First-principles data

Compound	Symmetry	Theory	ΔH<sub>f</sub> [eV atom⁻¹]
tetragonal AlIrO<sub>4</sub>	I4<sub>1</sub>md	r²SCAN	-1.88